We ran r²SCAN on NaInH4 (space group Cmcm) and found that its volume of the unit cell (24 atoms) is 358.6 Å³ and its volume per atom is 14.94 Å³.
When MoPt2-type VPt₂ is calculated with revPBE, the volume of the unit cell is 89.34 Å³ and the number of atoms in the cell is 6.